HSE06 + SOC predicts that CB electrons in boron oxide-II has a largest ratio of power factor to scattering time at 300 K of 16 ×10¹⁰ W/(m K² s), a largest ratio of power factor to scattering time at 600 K of 50 ×10¹⁰ W/(m K² s) and a largest ratio of power factor to scattering time at 900 K of 86 ×10¹⁰ W/(m K² s).

GGA-PBEsol predicts that cubic intermetallic ScNbW4 [No. 216] has an orientationally averaged unscreened plasma frequency of 4.531 eV, a product of resistivity and electron mean free path, averaged over directions of 16.14 10⁻¹⁶ Ω m², a Poisson's ratio νH in the Hill approximation of 0.319, a longitudinal wave velocity of the polycrystalline aggregate of 5.064 km s⁻¹, a polycrystalline transverse sound velocity of 2.613 km s⁻¹ and a Debye temperature ΘD from the average sound velocity of 335.6 K.